formula  symmetry  theory  hyperbolic bandwidth [eV]  average interband dielectric loss factor ε″ over the 800–2500 nm band
Ca2IrZn7  P-4m2  r2SCAN  0.00  50
YRh4GaSn2  R-3m  r2SCAN  0.00  32
CaAuIn5  P4/mmm  r2SCAN  0.00  47
Ca3Ag2Ga7  R-3m  r2SCAN  0.00  44